Compound	Space group	System	Functional	Result
SrAsO<sub>3</sub>	#1	-	r²SCAN	band gap pressure coefficient 1.2 meV/GPa; calculated volumetric deformation potential of the energy gap -0.07 eV; calculated change in the smallest direct energy gap per unit volumetric strain -1.01 eV; incompressibility K 53.1 GPa
KAuS<sub>5</sub>	#72	small electron polaron	r²SCAN	self-trapping energy 0.25 eV; depth of the level below the bottom of the conduction band 1.19 eV; lattice distortion energy 0.94 eV; hopping energy barrier E<sub>hop</sub> 0.25 eV